Calculated properties

MgZnGeSeS3 (space group P1, #1); HSE06 (remark: doubtful: it includes the strain energy of another functional's geometry); ΔH_mix relative to MgZnGeS4 (I-4) and MgZnGeSe4 (I-4) 3.092 meV/atom